DFT results

Calculations on orthorhombic Ba$_2$SrTe$_7$Th in Imm2, #44 with HSE06 yield a magnetic moment of 0.00 μB per formula unit.

Calculations on orthorhombic LiO$_4$ScSi in Pnma, #62 with HSE06 yield a magnetic moment of 0.00 μB per formula unit.

With PBEsol, we obtain for monoclinic Cu$_2$O$_2$Pb in C2/c, #15 a magnetic moment of 0.00 μB per formula unit.

Calculations on tetragonal Ga$_3$Nb$_5$ in I4/mcm, #140 with r²SCAN yield a magnetic moment of 0.00 μB per formula unit.

With r²SCAN, we obtain for monoclinic AlMoS$_5$Zr in Cm, #8 a magnetic moment of 0.00 μB per formula unit.

With r²SCAN, we obtain for rhombohedral Pd$_3$Te$_2$ in R32, #155 a magnetic moment of 0.00 μB per formula unit.

Calculations on cubic Ag$_{24}$NO$_{32}$P$_7$ in I23, #197 with r2SCANh yield a magnetic moment of 0.00 μB per formula unit.

With r²SCAN, we obtain for tetragonal CoNi$_5$Zn$_4$ in P4/mmm, #123 a magnetic moment of 2.91 μB per formula unit.

With r²SCAN, we obtain for cubic F$_6$KRbRh in F$\bar{4}$3m, #216 (remark: another spin order may be lower) a magnetic moment of 1.00 μB per formula unit.

Calculations on CrIrPd6 in P4/mmm with LDA (remark: another spin order may be lower) yield a magnetic moment of 1.98 μB per formula unit.

Calculations on Sc2InC in P63/mmc with r2SCAN+rVV10 yield a magnetic moment of 0.00 μB per formula unit.

Calculations on MoPt2-type CrNi$_2$ with r²SCAN yield a magnetic moment of 0.00 μB per formula unit.